Simulation summary

intermetallic MgHfFe₄ [No. 216] / r2SCAN / mean Mg Bader volume 5.6 Å3 / mean Hf Bader volume 15.6 Å3 / mean Fe Bader volume 16.1 Å3
intermetallic La₂PtZnIn [No. 11] / r2SCAN / mean La Bader volume 24.5 Å3 / mean Pt Bader volume 27.0 Å3 / mean Zn Bader volume 19.4 Å3 / mean In Bader volume 34.9 Å3
rubidium cerium tungsten oxide Rb₂CeW₃O₁₂ [No. 166] / r2SCAN / mean Rb Bader volume 30.7 Å3 / mean Ce Bader volume 15.7 Å3 / mean W Bader volume 8.6 Å3 / mean O Bader volume 15.8 Å3
intermetallic Li₅Mg₇ [No. 12] / r2SCAN / mean Li Bader volume 4.2 Å3 / mean Mg Bader volume 32.8 Å3
intermetallic Sr₂Pd₂Au₁₅ [No. 166] / r2SCAN / mean Sr Bader volume 18.5 Å3 / mean Pd Bader volume 18.1 Å3 / mean Au Bader volume 19.9 Å3
uranium manganese germanide UMn₂Ge₂ [No. 139] / r2SCAN / mean U Bader volume 22.2 Å3 / mean Mn Bader volume 13.7 Å3 / mean Ge Bader volume 20.8 Å3
LiCdZnF6 [P42nm] / r2SCAN / mean Li Bader volume 3.1 Å3 / mean Cd Bader volume 13.4 Å3 / mean Zn Bader volume 7.8 Å3 / mean F Bader volume 14.0 Å3
platinum rhodium telluride Pt₂RhTe₆ [No. 162] / r2SCAN+rVV10 / mean Pt Bader volume 21.0 Å3 / mean Rh Bader volume 17.9 Å3 / mean Te Bader volume 26.9 Å3